ReTcO5Cl (space group P4/nmm) was studied in r²SCAN+rVV10, where its total spin moment equals 0.00 μB per formula unit.